First-principles data

crystal; symmetry; method; remark; result
NaLiZnS2; P3m1, no. 156; PET-OMAD-S+D3(BJ) (machine-learned potential); -; conventional cell volume (Z = 1) 85.21 Å³
silver(II) trifluoromethanesulfonate; P-1, no. 2; r2SCAN+rVV10; -; unit cell volume (Z = 1) 223.6 Å³
BaMg2AgAl; I4mm, no. 107; r2SCAN+SOC; -; "unit cell volume 270.7 Å³; number of atoms in the cell 10; volume per atom 27.07 Å³"
FeCo2InGa3; C2/m, no. 12; SevenNet-l3i5 (machine-learned potential); -; volume of the unit cell (Z = 2) 202.0 Å³
Pd2HfGa; Fm-3m; r²SCAN; -; "unit-cell volume 258.4 Å³; number of atoms in the cell 16"
In8Te4Se3S; P3m1, no. 156; PET-OMat-S+D3(BJ) (machine-learned potential); -; "volume of the conventional unit cell 508.5 Å³; number of formula units Z 1"
Co5Cu2; C2/m, no. 12; HSE06; doubtful; conventional cell volume (Z = 2) 168.4 Å³
Bi2CdS3Cl2; C2/m, no. 12; r²SCAN; -; "unit cell volume 397.3 Å³; number of formula units Z 2; volume per atom 24.83 Å³"
3R-moly disulfide; -; PBE+D3(BJ); -; volume of the conventional unit cell (hexagonal axes, 9 atoms) 154.5 Å³
ZrSnSSe3; P3m1; HSE06+D3; -; unit cell volume (Z = 1) 153.7 Å³
PdCuIn2Bi; P3m1, no. 156; MACE-MPA-0 (machine-learned potential); -; "unit cell volume 110.2 Å³; number of atoms in the cell 5"
CuScSe2; C2/m, no. 12; r²SCAN; -; unit cell volume (16 atoms) 336.2 Å³
Ti3Co4Zn; R-3m, no. 166; r²SCAN; -; volume of the conventional unit cell (hexagonal axes, Z = 3) 304.4 Å³
NbCrSi; P3m1; PBEsol; -; unit cell volume (3 atoms) 43.93 Å³
LiPaP2; P21/c, no. 14; r2SCAN+rVV10; -; cell volume V (Z = 4) 305.3 Å³
CoPd2Si6; Immm, no. 71; MACE-MPA-0 (machine-learned potential); -; cell volume (18 atoms) 271.3 Å³